First-principles data

formula, space group, method, volume of the conventional unit cell [Å³], number of formula units Z, volume per atom [Å³]
CaZrNI3, P21/c, r2SCAN+rVV10, 764.6, 4, 31.86